[r2SCAN] BaSbS2F (P4/nmm): calculated ∂Eg/∂(ln V) = 1.67 eV, calculated hydrostatic deformation potential of the lowest direct gap (dE/d ln V) = 1.68 eV